| crystal | space group | case | experimental value | method | remark | result |
|---|---|---|---|---|---|---|
| rhombohedral RhScCa$_{3}$O$_{6}$ | R$\bar{3}$c | 300 K | - | DFT-r2SCAN | - | cubic force at classical thermal amplitudes (% of harmonic) 14; Γ$_{4ph}$ as a percentage of Γ$_{total}$ for heat-carrying phonons 11; tunnelling contribution as a percentage of thermal conductivity 15 |
| ternary skutterudite Rh$_{2}$Ge$_{3}$S$_{3}$ | R$\bar{3}$ | - | - | DFT-r2SCAN | - | d$_{NN}$(Ge–S) 2.37 Å; d$_{NN}$(Rh–Ge) 2.38 Å; d$_{NN}$(Rh–S) 2.40 Å |
| rhombohedral Au$_{2}$Pt$_{3}$ | R$\bar{3}$m | - | - | r2SCAN, from the Fermi surface | - | ⟨ħω_p⟩ 6.77 eV |
| cubic Ru$_{3}$ThC | Pm$\bar{3}$m | (1 1 1) slab | - | r2SCAN+rVV10 | - | work function Φ 4.30 eV |
| orthorhombic UAs$_{2}$ | Pnma | - | UAs2 (P4/nmm): ordered moment = 1.6 μB (for U, 4.2 K) | DFT-r2SCAN | - | m(U) 2.04 μB |
| monoclinic PuLiRbCl$_{5}$ | C2/c | - | - | r2SCAN+rVV10 shifted to the HSE06 gap | - | direct absorption edge (α = 1 μm⁻¹) 3.63 eV; calculated absorption threshold measured from the band-gap energy 0.12 eV; direct absorption edge (α = 10 μm⁻¹) 6.23 eV; direct absorption coefficient at 589 nm 0.00 per μm; maximum theoretical PV efficiency for a 0.5-micrometer-thick absorber (direct absorption only) 0.5 % |
| monoclinic Sc$_{3}$NiI$_{3}$ | P2$_{1}$/m | - | - | r2SCAN+rVV10 | - | N_3d(E$_{F}$) of Ni in states/(eV·Ni atom) 0.18; N_3d(E$_{F}$) of Sc in states/(eV·Sc atom) 0.63; N_5p(E$_{F}$) of I in states/(eV·I atom) 0.027 |
| monoclinic Bi$_{4}$Sb$_{2}$Se$_{4}$Te$_{5}$ | Cm | isolated sheet, thickness of 2 layers | - | HSE06+D3 | doubtful | surface ionization energy 5.42 eV |